{"formula": "Ti5Co3Al2", "sg": "No. 123", "xc": "PBEsol+DMFT", "γel [mJ/(mol K²)]": 48.78}
{"formula": "WRu3Al2", "sg": "No. 123", "case": "+1% (100) biaxial strain", "xc": "PBEsol+DMFT", "γel [mJ/(mol K²)]": 8.322}